First-principles data

Formula; Space group; Method; Result
trigonal NScSnTi; P-3m1, no. 164; HSE06 hybrid DFT; theoretical band gap Eg 0.00 eV
monoclinic Br6In5Rb; C2/m, no. 12; r2SCAN+rVV10; energy separation ΔE to the next valence band 0.60 eV
orthorhombic Ca3Ge2Pd2; Pbcm, no. 57; r2SCAN meta-GGA; "average Bader volume of Ca 14.7 Å^3; average Bader volume of Pd 25.8 Å^3; average Bader volume of Ge 29.5 Å^3"
PrAu3Al7; R-3c; r2SCAN meta-GGA; B0 110 GPa